First-principles data

| crystal | symmetry | theory | bulk modulus [GPa] |
|---|---|---|---|
| Zn5Se4S | I-4 | r2SCAN+rVV10 | 70 |
| alpha-AgVO₃ | C2/c | r2SCAN+U | 42 |
| rhombohedral Zr₃FeCo₈ | R3m | r2SCAN meta-GGA | 173 |
| triclinic C₈H₅N₄NaO₄ | P1̄ | r2SCAN+rVV10 | 18 |
| cubic AlZr₄N₃ | Pm3̄m | r2SCAN meta-GGA | 182 |
| tetragonal ZnMnSnO₄ | P4₁22 | r2SCAN+U | 154 |
| tetragonal ZrGa₂Ge | I4/mmm | r2SCAN meta-GGA | 103 |
| monoclinic Sc₂PtGa | P2₁/m | r2SCAN meta-GGA | 94 |